First-principles data

hybrid DFT (HSE06) run on tetragonal MgSnHg2S4 (I-42m) finished: E_form = -0.51 eV per atom
DFT (r2SCAN) run on NdPdZn (P-62m) finished: E_form = -0.71 eV per atom